Fe1 Na3 O8 P2 (C2/c) / Boltzmann equation in r²SCAN+U (remark: without scattering by spins) / r2SCAN+U Boltzmann-transport phonon thermal conductivity anisotropy factor (highest/lowest direction) at room temperature: 1.39 / lowest directional κL at room temperature (r2SCAN+U, phonon BTE): 1.53 W m⁻¹ K⁻¹ / average lattice thermal conductivity at room temperature (r2SCAN+U): 1.85 W m⁻¹ K⁻¹